{"formula": "Pd3IrLa2Si4", "sg": "No. 115", "xc": "r2SCAN", "volume-normalized absorption cross section of a small nanosphere in water (400–700 nm) [μm²/μm³]": 21, "volume-normalized absorption cross section of a small nanosphere in water (700–1350 nm) [μm²/μm³]": 7.0}
{"formula": "non-crystalline O0.7143Ta0.2857", "case": "interstitial O", "xc": "HSE06", "remark": "this method failed its lab check; a learned potential made the glass", "SD of the (+1/0) level above E_V over sites [eV]": 0.29, "SD of the (0/-1) level above E_V over sites [eV]": 0.25, "SD of the (-1/-2) level above E_V over sites [eV]": 0.19, "SD of the (0/-2) level above E_V over sites [eV]": 0.21, "SD of the (+1/-2) level above E_V over sites [eV]": 0.20}
{"formula": "ZrRbCsTe3", "sg": "No. 14", "case": "temperature: 300", "xc": "r2SCAN", "lattice thermal conductivity along the most conductive direction at 300 K (BTE, r2SCAN) [W/(m·K)]": 0.77, "mean κ_lat at 300 K with no phonon–isotope scattering (r2SCAN phonon BTE) [W/(m·K)]": 0.42, "proportion of heat-carrying phonon scattering due to four-phonon interactions in an r2SCAN BTE calculation at 300 K [%]": 14.8, "phonon MFP at 50% of cumulative κ_L at 300 K from the Boltzmann transport equation with r2SCAN [nm]": 2.9, "κ_ph,a (300 K, r2SCAN BTE) [W/(m·K)]": 0.30, "lattice thermal cond. κ_latt ∥ b (T = 300 K, r2SCAN, Boltzmann eq.) [W/(m·K)]": 0.25}
{"formula": "SnBaN2", "sg": "No. 122", "xc": "r2SCAN", "mean atomic volume [Å^3/atom]": 18.5}
{"formula": "ordered W0.75Mo0.25S2", "sg": "No. 187", "xc": "r2SCAN+rVV10", "average on-site force constant of W [N/m]": 447, "average on-site force constant of Mo [N/m]": 423, "average on-site force constant of S [N/m]": 224}
{"formula": "K2GeSe3", "sg": "P-1", "xc": "r2SCAN+rVV10", "average QTAIM atomic volume of K [Å3]": 22.4, "average QTAIM atomic volume of Ge [Å3]": 16.0, "average QTAIM atomic volume of Se [Å3]": 41.2}
{"formula": "Al5FeTi4", "sg": "No. 123", "xc": "PBEsol", "mean atomic volume [Å^3/atom]": 14.9}
{"formula": "Pt3Si", "sg": "No. 221", "xc": "MACE-MPA-0 (machine-learned potential)", "remark": "without LO-TO splitting", "highest optical phonon frequency at Γ [1/cm]": 193}
{"formula": "Cr6Ta3ZrHf2", "sg": "No. 65", "xc": "PET-OMat-S (machine-learned potential)", "VRH shear modulus G [GPa]": 48.49, "aggregate Young's modulus Y (VRH) [GPa]": 130.7, "Poisson's ratio ν_H in the Hill approximation": 0.347, "polycrystalline P-wave velocity [km/s]": 4.285, "isotropic aggregate V_S [km/s]": 2.072, "elastic-constant Debye temperature T_D [K]": 275.4}
{"formula": "PdSbSe3", "sg": "No. 11", "xc": "r2SCAN+rVV10", "ρλ product along the least favorable axis [×10⁻¹⁶ Ω m²]": 27.1}
{"formula": "AuSrAs", "sg": "No. 187", "case": "+2.4% equibiaxial strain in (0001)", "xc": "r2SCAN", "unit-cell edge length a [Å]": 4.559, "length of lattice vector c [Å]": 4.319, "crystal density [g/cm³]": 7.680, "mean distance to the closest neighbouring atom [Å]": 2.890, "shortest center-to-vertex distance in the Au coordination polyhedron [Å]": 2.632, "maximum first-shell bond length around gold [Å]": 2.632}
{"formula": "Ru5MoTi6", "sg": "No. 71", "xc": "r2SCAN", "reflectivity (450 nm) [%]": 60, "reflectivity (550 nm) [%]": 64, "reflectivity (633 nm) [%]": 61, "reflectivity (650 nm) [%]": 60}